orthorhombic perovskite HfO3Sr (Pnma, orthorhombic); r²SCAN for the defects, against the other code's G0W0 band edges; p-type Fermi-level pinning energy relative to the G₀W₀ valence band maximum: 1.47 eV; n-type dopability limit EC − EF (EC from one-shot GW): 0.27 eV